Calculated properties

C7H3N3O4 (Pbcn)
functional: r2SCAN+rVV10
average QTAIM atomic volume of C: 9.6 Å³
average QTAIM atomic volume of H: 5.2 Å³
average QTAIM atomic volume of O: 15.3 Å³
average QTAIM atomic volume of N: 11.0 Å³

Na2PaS4Sc (P2/m)
functional: DFT-r2SCAN
average QTAIM atomic volume of Na: 9.1 Å³
average QTAIM atomic volume of Sc: 10.8 Å³
average QTAIM atomic volume of Pa: 20.5 Å³
average QTAIM atomic volume of S: 30.8 Å³

O4Ra2Sn (I4/mmm)
functional: DFT-r2SCAN
average QTAIM atomic volume of Ra: 27.1 Å³
average QTAIM atomic volume of Sn: 9.9 Å³
average QTAIM atomic volume of O: 14.5 Å³

SrPd3Zn9 (C2/m)
functional: DFT-r2SCAN
average QTAIM atomic volume of Sr: 17.6 Å³
average QTAIM atomic volume of Pd: 18.8 Å³
average QTAIM atomic volume of Zn: 15.1 Å³

Ag2Ca3In (Cmmm)
functional: DFT-r2SCAN
average QTAIM atomic volume of Ca: 15.3 Å³
average QTAIM atomic volume of Ag: 35.6 Å³
average QTAIM atomic volume of In: 39.6 Å³

ZnGa2Te2S2 (C2)
functional: r2SCAN+rVV10
average QTAIM atomic volume of Zn: 15.3 Å³
average QTAIM atomic volume of Ga: 15.1 Å³
average QTAIM atomic volume of Te: 37.5 Å³
average QTAIM atomic volume of S: 28.8 Å³

AlIr2Y2Zn (Ibam)
functional: DFT-r2SCAN
average QTAIM atomic volume of Y: 15.5 Å³
average QTAIM atomic volume of Ir: 32.1 Å³
average QTAIM atomic volume of Zn: 13.8 Å³
average QTAIM atomic volume of Al: 6.8 Å³

ScAgZn11 (C2/m)
functional: DFT-r2SCAN
average QTAIM atomic volume of Sc: 12.9 Å³
average QTAIM atomic volume of Ag: 18.1 Å³
average QTAIM atomic volume of Zn: 15.0 Å³

Au4Sb (I4/m)
functional: DFT-r2SCAN
average QTAIM atomic volume of Au: 19.0 Å³
average QTAIM atomic volume of Sb: 19.0 Å³

MoOI2 (C2/m)
functional: r2SCAN+U+rVV10
average QTAIM atomic volume of Mo: 14.0 Å³
average QTAIM atomic volume of O: 14.5 Å³
average QTAIM atomic volume of I: 39.8 Å³

AlGeTi (Cmcm)
functional: DFT-r2SCAN
average QTAIM atomic volume of Ti: 11.3 Å³
average QTAIM atomic volume of Al: 15.5 Å³
average QTAIM atomic volume of Ge: 20.3 Å³

Al12Ru4Y3 (P6_3/mmc)
functional: DFT-r2SCAN
average QTAIM atomic volume of Y: 15.7 Å³
average QTAIM atomic volume of Ru: 35.8 Å³
average QTAIM atomic volume of Al: 10.6 Å³

Au2PdY (Fmmm)
functional: DFT-r2SCAN
average QTAIM atomic volume of Y: 13.5 Å³
average QTAIM atomic volume of Pd: 19.0 Å³
average QTAIM atomic volume of Au: 21.3 Å³

CaGa2Rh2 (I4/mmm)
functional: DFT-r2SCAN
average QTAIM atomic volume of Ca: 13.8 Å³
average QTAIM atomic volume of Rh: 21.5 Å³
average QTAIM atomic volume of Ga: 16.9 Å³

Hf6CrSb2 (P-62m)
functional: DFT-r2SCAN
average QTAIM atomic volume of Hf: 18.1 Å³
average QTAIM atomic volume of Cr: 21.0 Å³
average QTAIM atomic volume of Sb: 30.0 Å³

C8H10N4O5 (P-1)
functional: r2SCAN+rVV10
average QTAIM atomic volume of C: 8.7 Å³
average QTAIM atomic volume of H: 4.2 Å³
average QTAIM atomic volume of O: 16.1 Å³
average QTAIM atomic volume of N: 12.2 Å³

K2Fe(SO4)2·6H2O (P21/c)
functional: r2SCAN+U
average QTAIM atomic volume of K: 20.9 Å³
average QTAIM atomic volume of Fe: 9.9 Å³
average QTAIM atomic volume of H: 1.7 Å³
average QTAIM atomic volume of S: 3.6 Å³
average QTAIM atomic volume of O: 17.6 Å³

Mg3Sc (P6_3/mmc)
functional: DFT-r2SCAN
average QTAIM atomic volume of Sc: 18.6 Å³
average QTAIM atomic volume of Mg: 22.9 Å³

C22H18CdN8O8 (P-1)
functional: r2SCAN+rVV10
average QTAIM atomic volume of Cd: 15.3 Å³
average QTAIM atomic volume of C: 9.5 Å³
average QTAIM atomic volume of O: 15.9 Å³
average QTAIM atomic volume of N: 11.7 Å³
average QTAIM atomic volume of H: 5.2 Å³

TcTi3Zn2 (P4/mmm)
functional: DFT-r2SCAN
average QTAIM atomic volume of Ti: 11.0 Å³
average QTAIM atomic volume of Tc: 21.1 Å³
average QTAIM atomic volume of Zn: 18.5 Å³

AlSr3Zn2 (Pnma)
functional: DFT-r2SCAN
average QTAIM atomic volume of Sr: 25.2 Å³
average QTAIM atomic volume of Zn: 44.4 Å³
average QTAIM atomic volume of Al: 32.0 Å³

F6MnRa (R-3m)
functional: r2SCAN+U
average QTAIM atomic volume of Ra: 26.3 Å³
average QTAIM atomic volume of Mn: 6.2 Å³
average QTAIM atomic volume of F: 14.0 Å³

Ag2Al7La2Sr (R-3m)
functional: DFT-r2SCAN
average QTAIM atomic volume of Sr: 19.0 Å³
average QTAIM atomic volume of La: 23.6 Å³
average QTAIM atomic volume of Ag: 25.5 Å³
average QTAIM atomic volume of Al: 19.9 Å³

EuAl2Ge2 (P-3m1)
functional: DFT-r2SCAN
average QTAIM atomic volume of Eu: 20.6 Å³
average QTAIM atomic volume of Al: 9.5 Å³
average QTAIM atomic volume of Ge: 35.6 Å³

AuGa2Ti3 (P4/mmm)
functional: DFT-r2SCAN
average QTAIM atomic volume of Ti: 11.7 Å³
average QTAIM atomic volume of Au: 21.8 Å³
average QTAIM atomic volume of Ga: 19.3 Å³

Pd3Zn (I4/mmm)
functional: DFT-r2SCAN
average QTAIM atomic volume of Pd: 15.6 Å³
average QTAIM atomic volume of Zn: 11.2 Å³

BaTeF6 (P21/c)
functional: DFT-r2SCAN
average QTAIM atomic volume of Ba: 23.7 Å³
average QTAIM atomic volume of Te: 14.1 Å³
average QTAIM atomic volume of F: 14.8 Å³

CCr3 (Cmcm)
functional: DFT-r2SCAN
average QTAIM atomic volume of Cr: 10.4 Å³
average QTAIM atomic volume of C: 9.4 Å³

Au2Ba5Rh (Pbam)
functional: DFT-r2SCAN
average QTAIM atomic volume of Ba: 33.1 Å³
average QTAIM atomic volume of Rh: 40.9 Å³
average QTAIM atomic volume of Au: 46.0 Å³

YZr2InN (P4/mmm)
functional: DFT-r2SCAN
average QTAIM atomic volume of Y: 15.6 Å³
average QTAIM atomic volume of Zr: 17.9 Å³
average QTAIM atomic volume of In: 32.8 Å³
average QTAIM atomic volume of N: 13.4 Å³

AlGe3Sr2Zn4 (P-4m2)
functional: DFT-r2SCAN
average QTAIM atomic volume of Sr: 18.8 Å³
average QTAIM atomic volume of Zn: 18.0 Å³
average QTAIM atomic volume of Al: 16.8 Å³
average QTAIM atomic volume of Ge: 24.9 Å³

Ba5PSb2 (C2/c)
functional: r2SCAN+rVV10
average QTAIM atomic volume of Ba: 35.2 Å³
average QTAIM atomic volume of Sb: 60.0 Å³
average QTAIM atomic volume of P: 43.5 Å³